Simulation summary

At the r2SCAN level, La2Mn3FeGe4 (space group P-4m2) shows an elastic constant (C11) of 153 GPa, an elastic constant (C12) of 49.4 GPa, an elastic constant (C13) of 50.9 GPa, an elastic constant (C33) of 128 GPa, an elastic constant (C44) of 66.1 GPa and an elastic constant (C66) of 53.6 GPa. At the r²SCAN+rVV10 level, C8H10K2N2Zn (space group C2/c) shows an elastic constant (C44) of 4.6 GPa, an elastic constant (C55) of 8.3 GPa, an elastic constant (C66) of 5.1 GPa, an elastic constant (C15) of 2.3 GPa, an elastic constant (C25) of 1.9 GPa and an elastic constant (C35) of -0.1 GPa. According to r²SCAN+rVV10 and r²SCAN, Hg2GeSe4 (space group I-4) has an elastic constant (C16) of 3.2 GPa. At the r2SCAN level, RhPd2Ga8 (space group C2/m) shows an elastic constant (C46) of 13.9 GPa. At the r2SCAN level, Ti2MnCo3 (space group Cmmm) shows an elastic constant (C11) of 297 GPa, an elastic constant (C12) of 79.9 GPa, an elastic constant (C13) of 110 GPa, an elastic constant (C22) of 302 GPa, an elastic constant (C23) of 110 GPa and an elastic constant (C33) of 288 GPa. At the r²SCAN+rVV10 level, CuMgInTe3 (space group Cm) shows an elastic constant (C44) of 21.7 GPa, an elastic constant (C55) of 19.1 GPa, an elastic constant (C66) of 12.2 GPa, an elastic constant (C15) of -2.4 GPa, an elastic constant (C25) of -5.5 GPa and an elastic constant (C35) of 7.8 GPa. According to r2SCAN, CuPdF6 (space group P-1) has an elastic constant (C45) of -8.3 GPa, an elastic constant (C46) of -3.4 GPa and an elastic constant (C56) of -7.0 GPa. At the r²SCAN+rVV10 level, CrO3 (space group C2/c) shows an elastic constant (C44) of 16.2 GPa, an elastic constant (C55) of 19.4 GPa, an elastic constant (C66) of 2.0 GPa, an elastic constant (C15) of -6.5 GPa, an elastic constant (C25) of -2.4 GPa and an elastic constant (C35) of -20.5 GPa. According to r2SCAN, Sc2NiSn (space group P21/m) has an elastic constant (C11) of 159 GPa, an elastic constant (C12) of 75.5 GPa, an elastic constant (C13) of 55.4 GPa, an elastic constant (C22) of 157 GPa, an elastic constant (C23) of 81.1 GPa and an elastic constant (C33) of 94.4 GPa. At the r2SCAN level, IrAu2Zn8 (space group Immm) shows an elastic constant (C11) of 163 GPa, an elastic constant (C12) of 131 GPa, an elastic constant (C13) of 107 GPa, an elastic constant (C22) of 128 GPa, an elastic constant (C23) of 109 GPa and an elastic constant (C33) of 142 GPa. At the r2SCAN level, CaLa3Ir (space group P-1) shows an elastic constant (C45) of -3.0 GPa, an elastic constant (C46) of -0.7 GPa and an elastic constant (C56) of -1.2 GPa. At the r2SCAN level, aluminum orthoniobate (space group P2/c) shows an elastic constant (C11) of 365 GPa, an elastic constant (C12) of 171 GPa, an elastic constant (C13) of 176 GPa, an elastic constant (C22) of 340 GPa, an elastic constant (C23) of 116 GPa and an elastic constant (C33) of 405 GPa.